First-principles data

r2SCAN meta-GGA gives trigonal Cu1 Lu1 S2 (space group P3m1) a cell volume of 77.48 Å³, a number of formula units Z of 1 and a volume per atom of 19.37 Å³.
r2SCAN meta-GGA predicts that tetragonal B1 Mn2 (space group I4/mcm) has a unit cell volume of 102.6 Å³ and a number of atoms in the cell of 12.
HSE06 hybrid DFT gives tetragonal Cl1 Eu1 F1 (space group P4/nmm) a unit cell volume of 120.1 Å³ and a number of atoms in the cell of 6.
r2SCAN meta-GGA predicts that tetragonal Ga8 Mg1 (space group I4/mmm) has a unit cell volume of 322.2 Å³ and a number of formula units Z of 2.